Computed values

* Y4RhAl3 (No. 25): r2SCAN meta-GGA DOS at EF 0.74 per eV per atom
* SrAl3Ge (No. 107): r2SCAN meta-GGA DOS at EF 0.49 per eV per atom
* ZrTaMo2 (No. 44): r2SCAN meta-GGA DOS at EF 0.78 per eV per atom
* FrAmTe4 (No. 125): r2SCAN+rVV10 DOS at EF 0.49 per eV per atom
* HfP2 (No. 129): r2SCAN meta-GGA DOS at EF 0.33 per eV per atom
* WMo (No. 2): r2SCAN meta-GGA DOS at EF 0.44 per eV per atom
* Zr6MoRh (No. 139): r2SCAN meta-GGA DOS at EF 1.03 per eV per atom
* YCo2Zn9 (I41/amd): r2SCAN meta-GGA DOS at EF 0.35 per eV per atom
* Sr2InSn (No. 11): r2SCAN meta-GGA DOS at EF 0.45 per eV per atom
* Tl8Po3 (C2/m): r2SCAN+rVV10 DOS at EF 0.24 per eV per atom
* ZrMnFe (No. 38): r2SCAN meta-GGA DOS at EF 0.60 per eV per atom
* SrAu2Zn (R-3m): r2SCAN meta-GGA DOS at EF 0.36 per eV per atom
* Zr6TiZn5 (Cmmm): r2SCAN meta-GGA DOS at EF 0.59 per eV per atom
* CrFe2Ir (No. 139): r2SCAN meta-GGA DOS at EF 0.78 per eV per atom
* YMg3Pd12 (P4/mmm): r2SCAN meta-GGA DOS at EF 0.81 per eV per atom
* Zr2TiIr2In3 (No. 38): r2SCAN meta-GGA DOS at EF 0.28 per eV per atom
* Y2IrAu (No. 225): r2SCAN meta-GGA DOS at EF 0.51 per eV per atom
* Ce5Hf2O12 (No. 12): r2SCAN+U DOS at EF 0.84 per eV per atom
* Mg2Pd5Bi (I4/mmm): r2SCAN meta-GGA DOS at EF 0.36 per eV per atom
* ThNiAl4Si2 (No. 123): r2SCAN meta-GGA DOS at EF 0.44 per eV per atom
* SrAgSb2 (No. 62): r2SCAN+rVV10 DOS at EF 0.53 per eV per atom
* DyZn2 (Imma): r2SCAN meta-GGA DOS at EF 0.54 per eV per atom
* Mg5Ir6Sn (No. 65): r2SCAN meta-GGA DOS at EF 0.36 per eV per atom
* LaSn (No. 63): r2SCAN meta-GGA DOS at EF 0.72 per eV per atom
* Sr2Co2Ge2C (C2/m): r2SCAN meta-GGA DOS at EF 0.47 per eV per atom
* La2MgPd4P3 (No. 115): r2SCAN meta-GGA DOS at EF 0.46 per eV per atom
* BaNi12B6 (No. 166): r2SCAN meta-GGA DOS at EF 0.47 per eV per atom
* ZrMnAl5 (No. 123): r2SCAN meta-GGA DOS at EF 0.29 per eV per atom
* La8NiAg2 (No. 12): r2SCAN meta-GGA DOS at EF 0.87 per eV per atom
* La2Cu2In (No. 127): r2SCAN meta-GGA DOS at EF 0.69 per eV per atom
* Sc4AuSnO (No. 63): r2SCAN meta-GGA DOS at EF 0.60 per eV per atom
* AuCu3-type PuAl3: r2SCAN meta-GGA DOS at EF 0.80 per eV per atom